Calculated properties

a dielectric-dependent hybrid+SOC gives the junction between BaSnO₃ and SrZrO₃ on a (001) Ba₀.₅Pb₀.₅SnO₃ substrate a valence band offset ΔE_v (positive if lower in the second layer) of -0.0340 eV, a calculated band gap of the first layer of 3.18 eV and a calculated band gap of the second layer of 5.93 eV.
a dielectric-dependent hybrid+SOC gives the junction between KTaO₃ and CaHfO₃ on a (001) SrTiO₃ substrate a valence band offset ΔE_v (positive if lower in the second layer) of 0.0390 eV, a calculated band gap of the first layer of 3.85 eV and a calculated band gap of the second layer of 6.71 eV.
a dielectric-dependent hybrid+SOC predicts that K0.5Na0.5TaO3/Ba0.5Pb0.5TiO3 on Ba0.5Pb0.5TiO3(001) has a valence band offset ΔE_v (positive if lower in the second layer) of -1.04 eV, a calculated band gap of the first layer of 3.91 eV and a calculated band gap of the second layer of 2.55 eV.
a dielectric-dependent hybrid+SOC gives the junction between KNb₀.₂₅Ta₀.₇₅O₃ and Pb₀.₅Ba₀.₅TiO₃ on a (001) SrTiO₃ substrate a valence band offset ΔE_v (positive if lower in the second layer) of -1.205 eV, a calculated band gap of the first layer of 3.551 eV and a calculated band gap of the second layer of 2.465 eV.
HSE06+SOC gives the junction between In₀.₃₁₂₅Al₀.₆₈₇₅As₀.₃₁₂₅P₀.₆₈₇₅ and AlAs on a (110) GaAs substrate a valence band offset ΔE_v (positive if lower in the second layer) of -0.118 eV, a calculated band gap of the first layer of 2.044 eV and a calculated band gap of the second layer of 1.969 eV.
a dielectric-dependent hybrid+SOC predicts that the junction between KSb₀.₅Ta₀.₅O₃ and KNbO₃ on a (001) SrTiO₃ substrate has a valence band offset ΔE_v (positive if lower in the second layer) of -0.560 eV, a calculated band gap of the first layer of 5.484 eV and a calculated band gap of the second layer of 2.983 eV.
a dielectric-dependent hybrid+SOC gives the junction between K₀.₅Na₀.₅Ta₀.₇₅Nb₀.₂₅O₃ and Pb₀.₅Ba₀.₅TiO₃ on a (001) SrTiO₃ substrate a valence band offset ΔE_v (positive if lower in the second layer) of -1.200 eV, a calculated band gap of the first layer of 3.713 eV and a calculated band gap of the second layer of 2.465 eV.
HSE06+SOC predicts that the junction between Cd₀.₄₃₇₅Zn₀.₅₆₂₅Se and Ga₀.₃₁₂₅In₀.₆₈₇₅P on a (110) Ge₀.₈₇₅Sn₀.₁₂₅ substrate has a valence band offset ΔE_v (positive if lower in the second layer) of -0.347 eV, a calculated band gap of the first layer of 1.80 eV and a calculated band gap of the second layer of 1.59 eV.
a dielectric-dependent hybrid+SOC gives KNbO3/SrZr0.75Ti0.25O3 on PrScO3(001) a valence band offset ΔE_v (positive if lower in the second layer) of 0.333 eV, a calculated band gap of the first layer of 2.821 eV and a calculated band gap of the second layer of 4.737 eV.
HSE06+SOC predicts that the junction between GaAs and In₀.₂₅Al₀.₇₅As₀.₂₅P₀.₇₅ on a (001) GaAs substrate has a valence band offset ΔE_v (positive if lower in the second layer) of 0.696 eV, a calculated band gap of the first layer of 1.304 eV and a calculated band gap of the second layer of 1.998 eV.
a dielectric-dependent hybrid+SOC gives the junction between BaZrO₃ and PbSnO₃ on a (001) Ba₀.₅Pb₀.₅HfO₃ substrate a valence band offset ΔE_v (positive if lower in the second layer) of -0.747 eV, a calculated band gap of the first layer of 5.25 eV and a calculated band gap of the second layer of 2.95 eV.
a dielectric-dependent hybrid+SOC predicts that β-Al1.5In0.5O3/β-Al0.75In0.5Ga0.75O3 on β-Ga2O3(−201) (remark: this method failed a lab check: barrier for holes) has a valence band offset ΔE_v (positive if lower in the second layer) of -0.340 eV.